{"compound": "Ir2P", "space_group": "Fm-3m", "method": "phonons alone in PBEsol, at 300 K", "electron mean free path at 300 K [nm]": 22.8}
{"compound": "CsCoO2", "space_group": "Pna2_1, no. 33", "method": "r2SCAN+U", "density [g cm⁻³]": 5.15, "energy above the lowest-energy combination of other phases [meV per atom]": 24}
{"compound": "Ti3BPb", "space_group": "Pm-3m, no. 221", "method": "PET-OMAD-S (machine-learned potential)", "cell volume per atom [Å³ per atom]": 16.1}
{"compound": "CeVO3", "space_group": "Pnma", "method": "PBE", "maximum local magnetic moment [Bohr magnetons]": 1.58, "saturation magnetic polarisation Js [T]": 0.58, "modulus of the electron spin polarization P(EF) [%]": 99, "energy advantage of parallel spin alignment over the best alternative arrangement [meV per magnetic atom]": 0.0}
{"compound": "Li3Y2As2P", "space_group": "P-3m1, no. 164", "method": "r2SCAN+rVV10", "net magnetization [Bohr magnetons per atom]": 0.00}
{"compound": "CaZn5", "space_group": "P6/mmm, no. 191", "method": "optB88-vdW", "calculated energy band gap [eV]": 0.00}
{"compound": "CrSe2", "system": "sheet, on the lattice of VSe2", "method": "PBE", "net magnetization [Bohr magnetons per atom]": 0.75}
{"compound": "CaCN2", "space_group": "R-3m", "system": "at 2 GPa", "method": "PBEsol", "calculated energy band gap [eV]": 3.62}
{"compound": "Ag2PbS2", "space_group": "P-3m1, no. 164", "method": "r2SCAN", "density [g cm⁻³]": 7.26, "energy above the lowest-energy combination of other phases [meV per atom]": 26, "E_coh [eV atom⁻¹]": 3.21}
{"compound": "TaWN", "space_group": "P3m1, no. 156", "method": "r2SCAN", "lowest zone-center optical phonon frequency (negative if imaginary) [cm⁻¹]": 68.62}
{"compound": "WReCo2Si2", "space_group": "Imm2, no. 44", "method": "r2SCAN", "density [g cm⁻³]": 12.80, "E_coh [eV atom⁻¹]": 6.04, "Fermi-level density of states [per eV per atom]": 0.53}
{"compound": "VTiSi4", "space_group": "F222, no. 22", "method": "r2SCAN", "lowest zone-center optical phonon frequency (negative if imaginary) [cm⁻¹]": 193.8}
{"compound": "GaBP2", "space_group": "P3m1, no. 156", "system": "+1% biaxial strain in the (0001) plane", "method": "PBEsol", "C33 [GPa]": 301.3, "C44 [GPa]": 65.54, "strain energy [meV per atom]": 2.223, "average in-plane stress (tensile positive) [GPa]": 2.544, "Poisson's ratio (Voigt–Reuss–Hill average)": 0.199, "aggregate compressional wave velocity VP [km s⁻¹]": 7.501}
{"compound": "ZrNbRe2", "space_group": "Fm-3m, no. 225", "system": "(110) surface", "method": "r2SCAN", "work function Φ [eV]": 4.42}
{"compound": "CsNaPd4P4", "space_group": "P4/mmm, no. 123", "method": "r2SCAN", "ΔHf [eV atom⁻¹]": -0.51}
{"compound": "TiO(SeO4)", "space_group": "Pnma", "method": "an independent-particle absorption spectrum (r2SCAN, shifted to HSE06's gap)", "double refraction for 589 nm light": 0.201, "refractive index n (λ = 589 nm)": 1.96, "calculated optical absorption edge minus bandgap [eV]": 0.00}